At the r2SCAN level, hexagonal TiCo6As4 in P-6m2, no. 187 shows a n(As 4p) per atom summed over filled states of 3.7 and a normalized first moment of the occupied As 4p projected density of states about EF of -5.31 eV.
According to r2SCAN, Ba8CuIn2 in C2/m has a net magnetic moment μ of 0.00 Bohr magnetons per atom.
According to revM06, tetragonal AlInN2 in P-4m2, no. 115 has a calculated band gap Eg of 4.07 eV. In experiments on Al0.5In0.5N (alloy, wurtzite, P63mc), the optical gap is 2.56 eV (film, sputtered on sapphire, degenerate n-type 10^20-10^21 cm-3, Burstein-Moss shifted).
According to r2SCAN, Sr2Pt3AlSi4 in P-4m2 has a n(Pt 5d) per atom summed over filled states of 9.0, a normalized first moment of the occupied Pt 5d projected density of states about EF of -4.12 eV, a n(Al 3p) per atom summed over filled states of 2.2, a normalized first moment of the occupied Al 3p projected density of states about EF of -4.28 eV, a n(Si 3p) per atom summed over filled states of 3.1 and a normalized first moment of the occupied Si 3p projected density of states about EF of -3.56 eV.